| Compound | Symmetry | System | Theory | Remark | Result |
|---|---|---|---|---|---|
| BaCa2Sb2 | P-3m1 | - | r²SCAN + SOC | The undoped crystal's own electrons and holes change the coefficient by 10 μV/K or more up to 10¹⁸ per cm³ at 900 K, and the second set's often at heavier doping and lower temperature too. Those values hang on the gap, and on giving electrons and holes the same relaxation time. r2SCAN usually makes a gap too narrow. HSE06 gives these bands a gap of 1.62 eV | intrinsic Seebeck coefficient at 900 K with DOS scattering -650 uV/K |
| CsSr2YBr8 | P2/m | - | r²SCAN+rVV10 | - | electron effective mass me* at 22° to [101] 4.1 m0; electron effective mass me* at 21° to [10−1] 6.7 m0 |
| SrInIrO6 | P-31c | - | r2SCAN | - | mean atomic volume 14.7 Å³ per atom |
| AgTi2Te4 | P2/m | - | HSE06 | - | maximum absolute site-projected moment within Ti spheres 0.87 μB |
| LaPt4B | P6/mmm | - | r2SCAN | - | magnetization M 0.00 μ_B/atom |
| HgZn3Te4 | Pmn21 | aluminum dopant on a zinc site, site 2a: 0 0.83 0.5 | DD-RSH-CAM | - | (-/+) charge transition level above the VBM 1.82 eV; (-/+) charge transition level below the CBM 0.22 eV |
| ZrCo2B2 | I4/mmm | - | r2SCAN | - | reflectance at 450 nm 46 %; reflectance at 550 nm 56 %; reflectance at 633 nm 61 %; reflectance at 650 nm 61 % |
| CrFe2Zn | Cmm2 | - | r2SCAN | - | Zn quadrupolar coupling constant CQ (absolute value) 10.4 MHz; highest ν_NQR(Zn) 3.03 MHz |